When BSe in P-3m1, no. 164 is calculated with r2SCAN+rVV10, the E above hull is 15 meV per atom, the cohesive energy is 4.72 eV atom⁻¹ and the ρ_calc is 4.53 g/cc. We ran r2SCAN+U+rVV10 on FeOCl in Pmmn, no. 59 and found that its E above hull is 1 meV per atom and its ρ_calc is 3.62 g/cc. Experimentally, FeOCl (Pmmn) has a density of 3.606 g/cm³ (single crystal, X-ray density). When Na2LiUBr6 in P2_1/c, no. 14 is calculated with r2SCAN+U, the E above hull is 38 meV per atom and the ρ_calc is 4.37 g/cc. When BaAg2NpBr8 in P-1 is calculated with r2SCAN+rVV10, the E above hull is 53 meV per atom, the cohesive energy is 3.52 eV atom⁻¹, the ρ_calc is 5.24 g/cc and the ΔHf (incl. SOC) is -1.405 eV atom⁻¹. We ran r2SCAN meta-GGA on AgCuGaF6 in C2/c, no. 15 and found that its E above hull is 34 meV per atom, its cohesive energy is 3.80 eV atom⁻¹ and its ρ_calc is 4.82 g/cc. We ran r2SCAN+rVV10 on KAgZrTeSeS in P21/m and found that its E above hull is 7 meV per atom, its cohesive energy is 4.28 eV atom⁻¹, its ρ_calc is 5.08 g/cc and its ΔHf (incl. SOC) is -1.217 eV atom⁻¹. When Rb2HfTeS2 in Cmcm, no. 63 is calculated with r2SCAN+rVV10, the E above hull is 0.0 meV per atom, the cohesive energy is 4.44 eV atom⁻¹, the ρ_calc is 4.62 g/cc and the ΔHf (incl. SOC) is -1.600 eV atom⁻¹. We ran r2SCAN+U on cubic Co3O4 and found that its E above hull is 0.0 meV per atom and its ρ_calc is 6.05 g/cc. Experiment gives it a density of 6.07 g/cm³ (cubic, 298 K).